DFT results

| formula | space group | case | theory | remark | result | experimental value |
|---|---|---|---|---|---|---|
| Ge2 Ta1 Ti1 | P2/m | - | HSE06 | - | formation energy -0.34 eV/atom | - |
| AlLa2 | P4/mmm | on the lattice of MgLa2 | r²SCAN+D3(BJ) | - | density of states within about 0.2 eV of the Fermi level 1.051 states/eV per atom | - |
| Ni | Pm-3n | - | r2SCAN | - | magnetic moment 0.68 μB/atom | Ni (Fm-3m): saturation moment per atom = 0.6 μB (bulk) |
| LaIr3 | R-3m | - | r2SCAN | has imaginary modes | most imaginary phonon frequency -7 cm-1; highest phonon frequency 221 cm-1 | - |
| Ca1 Cu8 Sb4 | I4/m | - | r2SCAN | - | resistivity times mean free path along worst axis 32.6 ×10⁻¹⁶ Ω m² | - |
| Cl6 Na1 Pu1 Tl1 | P-31c | - | r²SCAN+rVV10 | - | magnetic moment 0.44 μB/atom | - |
| AuSbSe | Cm | - | r²SCAN+rVV10 | - | electrons per atom (filled shells, Se 4p) 4.5; band centre from the Fermi level (filled shells, Se 4p) -3.80 eV | - |
| C24H30N6O6S4 | P-1 | - | r²SCAN+rVV10 shifted to the HSE06 gap | - | refractive index at 589 nm (at 9° from b) 1.66; refractive index at 589 nm (at 15° from a) 1.84; refractive index at 589 nm (at 19° from c) 1.97 | - |